At the r2SCAN+SOC level, AgZn2AlSe4 [I-42m] shows an intrinsic Seebeck coefficient at 900 K with DOS scattering of -874 μV K⁻¹.